First-principles data

When osmium digermanide (C2/m, No. 12) is calculated with r2SCANh, the volume of the unit cell (Z = 4) is 186.4 Å³ and the volume per atom is 15.53 Å³.
When the Fe-Co-Ga compound FeCoGa2 (I4/mmm, No. 139) is calculated with r²SCAN, the unit-cell volume is 97.36 Å³ and the number of atoms in the cell is 8.
When KI3 (Pnma) is calculated with r2SCAN+rVV10, the unit-cell volume is 649.9 Å³ and the number of atoms in the cell is 16.
We ran r²SCAN on NiAgAs2 (nickel silver arsenide) (P-3m1, No. 164) and found that its conventional cell volume (Z = 1) is 68.52 Å³ and its volume per atom is 17.13 Å³.
We ran SevenNet-l3i5 (machine-learned potential) on Na2BaSrB2O6 (Cm) and found that its unit cell volume (24 atoms) is 322.1 Å³.
We ran PET-OMat-S (machine-learned potential) on Ti5C2N3 (P-6m2, No. 187) and found that its unit cell volume is 102.0 Å³ and its number of atoms in the cell is 10.
When Ca5Bi2Te2S6 (P-3m1, No. 164) is calculated with r2SCAN+rVV10, the volume of the unit cell is 388.8 Å³, the number of formula units Z is 1 and the volume per atom is 25.92 Å³.
When LiTaRuSi (lithium tantalum ruthenium silicide) (F-43m, No. 216) is calculated with r2SCAN+SOC, the unit cell volume (16 atoms) is 216.8 Å³.